crystal	symmetry	functional	result
hexagonal SrLa	#187	DFT-PBE	cell volume V (Z = 1) 87.00 Å³
orthorhombic TiTaRe2	#47	DFT (LDA)	volume of the conventional unit cell 59.88 Å³; number of atoms in the cell 4
HfZrNb2Se6Te2	Pm	BEEF-vdW	cell volume V 315.1 Å³; number of formula units Z 1
Mg4Se3S	R3m	DFT-HSE06	conventional cell volume (hexagonal axes, 24 atoms) 762.3 Å³
RbBe2F5	C2	DFT-r2SCAN	cell volume (16 atoms) 224.6 Å³; volume per atom 14.04 Å³
rhombohedral Mn2Co8Pt10B	#166	DFT-r2SCAN	cell volume V (hexagonal axes, 63 atoms) 857.4 Å³
MgHg4Se3Te2	R3m	DFT-PBEsol	unit-cell volume (hexagonal axes) 917.7 Å³; number of atoms in the cell 30; volume per atom 30.59 Å³
monoclinic V3Ni2Ir	#12	SevenNet-0 (machine-learned potential)	unit cell volume 150.5 Å³; number of formula units Z 2; volume per atom 12.54 Å³
rhombohedral Zn5InTe6	#160	DFT-r2SCAN	unit-cell volume (hexagonal axes, Z = 6) 2110 Å³
HgMg3STe3	Amm2	DFT-PBEsol	volume of the conventional unit cell 493.2 Å³; number of atoms in the cell 16; volume per atom 30.82 Å³
trigonal Ac2O2(CN2)	#164	DFT-r2SCAN	conventional cell volume (7 atoms) 128.4 Å³; volume per atom 18.34 Å³
YGa2AlN4	Pm	DFT-PBEsol	volume of the unit cell (8 atoms) 100.6 Å³